With PET-MAD-S 1.6+D3(BJ) (machine-learned potential), we obtain for Bi substituting for Te in BeCu2SnTe4 (I-4) (1 in 16) an energy of substitution of 1.32 eV.